Computed values

Task: estimate the DFT-PBEsol result for LaGaAlSb3 (P3m1).
Answer: volume of the conventional unit cell 202.4 Å³, number of atoms in the cell 6 and volume per atom 33.74 Å³

Q: What does DFT-r2SCAN give for BaSn2 (Fd-3m)?
A: The volume of the unit cell (24 atoms) is 771.1 Å³.

Task: estimate the r2SCAN+U result for K2CoAlO4 (C2).
Answer: unit cell volume (Z = 4) 468.8 Å³

Task: estimate the DFT-PBEsol result for CaSnSb2O8 (Cmmm).
Answer: volume of the conventional unit cell 301.4 Å³, number of atoms in the cell 24 and volume per atom 12.56 Å³